Computed values

Task: estimate the r²SCAN result for YRb<sub>3</sub>F<sub>6</sub> (P2<sub>1</sub>/c, No. 14).
Answer: cell volume V 416.4 Å³ and number of formula units Z 2

Q: What does PBEsol give for AlFeTi (Cmcm, No. 63)?
A: The cell volume V (Z = 8) is 326.6 Å³ and the volume per atom is 13.61 Å³.